DFT results

At the r²SCAN+U level, Ca2NiSbO6 (P-1) shows a J<sub>s</sub> of 0.10 T. According to DFT-r2SCAN, Y<sub>2</sub>Nb<sub>2</sub>Ge<sub>2</sub>C (I4/mmm) has a Bader volume averaged over Y sites of 17.0 Å3, a Bader volume averaged over Nb sites of 15.0 Å3, a Bader volume averaged over Ge sites of 30.1 Å3 and a Bader volume averaged over C sites of 12.1 Å3. According to DFT-r2SCAN, YMg<sub>2</sub>GaGe<sub>2</sub> (Pmc2<sub>1</sub>) has an ε″ (interband, 3 eV) of 17 and an ε″ (interband, 5 eV) of 7.4. At the DFT-r2SCAN level, Li<sub>2</sub>Ag<sub>2</sub>TiS<sub>4</sub> (I-42m) (for T = 300 K) shows a lattice thermal conductivity κ<sub>L</sub> of 1.6 W/(m·K), a monoisotopic lattice thermal conductivity of 1.6 W/(m·K), a lattice thermal conductivity including grain-boundary scattering (100 nm grains) of 0.96 W/(m·K), a phononic thermal diffusivity of 0.91 mm²/s, an isochoric heat capacity Cv of 1.76 MJ/(m³ K) and a C<sub>v</sub>-weighted anharmonic phonon linewidth as % of frequency of 5.6. According to r²SCAN+rVV10, C<sub>18</sub>H<sub>10</sub>Br<sub>2</sub>N<sub>2</sub>O<sub>4</sub> (P2<sub>1</sub>/c) has a formation energy from the elements of -0.14 eV atom⁻¹. At the r²SCAN+U level, Ca<sub>2</sub>NpO<sub>5</sub> (C2/c) shows an electron occupation of the 6d subshell per neptunium atom of 1.7, an occupied Np 6d band center relative to the valence band maximum of -3.05 eV, an electron occupation of the 5f subshell per neptunium atom of 3.6, an occupied Np 5f band center relative to the valence band maximum of -1.24 eV, an electron occupation of the 2p subshell per oxygen atom of 4.8 and an occupied O 2p band center relative to the valence band maximum of -1.91 eV. At the DFT-r2SCAN level, BaRh<sub>2</sub>In<sub>9</sub> (P6/mmm) shows an electron occupation of the 5p subshell per barium atom of 6.0, an E<sub>F</sub>-referenced center of mass of the occupied Ba 5p partial DOS of -14.80 eV, an electron occupation of the 4d subshell per rhodium atom of 8.4, an E<sub>F</sub>-referenced center of mass of the occupied Rh 4d partial DOS of -2.91 eV, an electron occupation of the 5s subshell per indium atom of 1.1 and an E<sub>F</sub>-referenced center of mass of the occupied In 5s partial DOS of -5.81 eV. According to DFT-r2SCAN, Ta10Ge6C (P-31m) has an unscreened Drude plasma frequency ħω_p of 3.39 eV, an unscreened plasma energy (minimum over polarisation directions) of 3.28 eV, a lowest plasmon energy of 20.82 eV, a percentage of solar radiation absorbed by an opaque slab of 42 %, a light transmittance τ<sub>v</sub> of a 10 nm layer of 20 % and a hyperbolic bandwidth of 0.00 eV. At the revPBE0 level, Ag<sub>2</sub>Ga<sub>2</sub>S<sub>3</sub>Te (C2) (ε<sub>biax</sub> = -0.75% in the (010) plane) shows a lowest zone-center optical phonon frequency (negative if imaginary) of 34.59 cm^-1. At the DFT-r2SCAN level, CaIn<sub>2</sub>Ga (I4/mmm) shows a CIELAB lightness L* of 89, a colour parameter a* of 1, a b* coordinate in CIELAB colour space of 0.00 and a metric chroma C*<sub>ab</sub> of 1. At the PBEsol+DMFT at 600 K level, Ca3LaZrNb3O12 (Pc) (double counting: following, bands: pbesol, kelvin: 600) shows a magnetic-ion PDOS normalized to the total DOS at the poorer DMFT gap edge (0 when the gap is absent or determined by a wide band) of 0.00 %. At the SOGGA level, Ti<sub>3</sub>AuIn<sub>2</sub> (P4/mmm) shows a cell volume per atom of 17.6 Å³/atom.